## rock-salt PbTe [Fm-3m], Te on Pb's site, in the growth that favours it most
r2SCAN+rVV10 with HSE06 band edges results
remark: further charges may be stable
defect formation energy at mid-gap: 1.14 eV

## TiP2O6F2 [P-3, No. 147]
r2SCAN+rVV10 results
atomic volume: 13 Å3/atom

## WV2MoSe8 [Cm], -2.4% biaxial strain in the (100) plane
PBEsol+DMFT results
remark: doubtful: differences from other cells or methods may come from unequal k-meshes, smearings or other settings
QP mass enhancement: 1.269

## Zr5HfN5 [C2/m, No. 12]
r²SCAN results
ħω_p (r²SCAN): 4.22 eV
electrical resistivity of a square nanowire 8 nm wide at 300 K (r2SCAN): 48.5 μΩ-cm
electrical resistivity due to phonon scattering at 77 K, calculated with Ziman's formula and the r2SCAN functional: 3.76 μΩ-cm
r2SCAN Drude scattering time τ at 300 K: 7.0 fs
phonon-limited (1/ρ)(dρ/dT) at T = 300 K: 0.430 % per K
ρ_max/ρ_min over crystal directions in r2SCAN: 1.88

## delafossite CuLaO2 [R-3m, No. 166], (0001) biaxial strain, ε = -1.2%
r²SCAN results
lowest ω_opt(Γ) (< 0 if imaginary): 116.0 cm^-1

## CsKB2H8 [R-3m, No. 166]
AMSET without the carriers' screening of phonons (r2SCAN's bands fitted to HSE06's, with spin-orbit coupling) results
relative contribution of polar optical phonons to electron scattering in the pure crystal at 600 K: 99 %
thermoelectric power factor (PF) anisotropy ratio, best/worst axis, with electron doping optimised for the best axis (AMSET, T = 600 K): 1.2
AMSET-calculated best-axis power factor (PF) at 600 K, maximized over electron concentration: 3.9 μW/(cm K²)
AMSET n-type conductivity at 600 K for n = 10¹⁹ cm⁻³: 5 S/cm
μn from AMSET at 600 K and 10¹⁹ electrons/cm³: 3 cm² V⁻¹ s⁻¹

## ZrCaN2 [R-3m, No. 166], p-type transport
HSE06+SOC results
max. power factor/τ (Seebeck magnitude ≥ 100 μV/K, T = 600 K): 17 ×10¹⁰ W/(m K² s)

## titanium(III) metaphosphate (TiP3O9) [Cc, No. 9]
r2SCAN+U results
magnetic moment at the Ti site: 0.73 μB

## AlGa3Sb4 [P-43m, No. 215], missing Al atom (VAl)
r2SCAN+rVV10 with HSE06 band edges results
remark: further charges may be stable
zero-phonon transition energy for electron capture by the q = -2 defect: 0.57 eV
relaxation energy for electron capture in charge state -2: 0.16 eV
mean energy of the phonons coupled to electron capture by a center of charge -2: 15 meV
lower-bound Huang-Rhys factor for capture of an electron by the defect with charge -2: 11.0
classical energy barrier to non-radiative electron capture by the defect in charge state -2: 0.25 eV
photoluminescence peak energy for radiative recombination of a conduction-band electron with the defect in charge state -2: 0.41 eV

## Al4Sb3As [P-43m], at 300 K
r2SCAN+rVV10 results
median mean free path of heat carriers: 410 nm
median phonon group velocity (heat-carrying modes): 2.3 km s⁻¹
τ_median of heat-conducting phonons: 140 ps

## LaPdGa5 [P4/mmm], Sr substituting for La, 1 in 4
r²SCAN results
a: 4.453 Å
unit-cell parameter c: 7.014 Å
mean dopant–neighbour distance over the 14 closest atoms: 3.170 Å
change in average atomic volume: 0.166 %

## TmKS2 [R-3m, No. 166]
HSE06 results
remark: 4f levels left out
calculated VBM–CBM gap: 3.3 eV

## PdCr4 [Fmmm, No. 69]
r²SCAN results
lowest ω_opt(Γ) (< 0 if imaginary): -85.47 cm^-1

## Zn3HgSe2Te2 [Cm, No. 8]
HSE06 results
lowest ω_opt(Γ) (< 0 if imaginary): 29.31 cm^-1

## a-(B2O3)0.46(SrO)0.54
r2SCAN+rVV10 results
remark: a learned potential made the glass
mean Born effective charge of boron: 2.09 e
mean Born effective charge of oxygen: -1.68 e
mean Born effective charge of strontium: 2.45 e

## Bi (01-12) deposited on Ca2PI (10-14)
r2SCAN+rVV10 with HSE06 band edges results
remark: this method failed a lab check: a barrier's change between two metals on one substrate
barrier height ΦBn: 1.08 eV
barrier height ΦBp: 1.25 eV

## Sr2Mg4Sn3Ge [P-4m2]
r²SCAN results
total DOS at the Fermi energy calculated with SOC: 0.24 per eV per atom

## Ga3PdEu [Cmcm, No. 63]
r²SCAN results
Fermi-level density of states: 0.40 per eV per atom

## GaRuNb [P-62m, No. 189]
r²SCAN results
niobium 4d density of states at the Fermi energy per eV per niobium atom: 0.71
ruthenium 4d density of states at the Fermi energy per eV per ruthenium atom: 0.40
gallium 4s density of states at the Fermi energy per eV per gallium atom: 0.015
gallium 4p density of states at the Fermi energy per eV per gallium atom: 0.16

## CuBiSe2 [Pnma, No. 62]
r2SCAN+SOC results
remark: The undoped crystal's own electrons and holes change the coefficient by 10 μV/K or more up to 10¹⁹ per cm³ at 600 K and up to 10²⁰ at 900 K, and the second set's often at heavier doping and lower temperature too. Those values, of which some even have their sign reversed, hang on the gap, and on giving electrons and holes the same relaxation time. r2SCAN usually makes a gap too narrow
undoped Seebeck coefficient α at 300 K (scattering rate ∝ DOS): -543 uV/K
undoped Seebeck coefficient α at 600 K (scattering rate ∝ DOS): -225 uV/K
undoped Seebeck coefficient α at 900 K (scattering rate ∝ DOS): -133 uV/K

## SrAu4Al4 [I4/m]
r²SCAN results
average QTAIM atomic volume of Sr: 22.1 Å³
average QTAIM atomic volume of Au: 33.7 Å³
average QTAIM atomic volume of Al: 7.3 Å³

## Zn2Ca2PS2Cl [Imm2, No. 44]
SevenNet-0 (machine-learned potential) results
atomic volume: 23 Å3/atom

## I4/mmm TaNi2(001) on I4/mcm Ba3TiS5(001)
r2SCAN+rVV10 results
remark: this method failed a lab check: work of separation
work per unit area to separate the interface into two free surfaces: 1.33 J m-2

## Ru2FeSi [Fm-3m]
r²SCAN results
K0: 270 GPa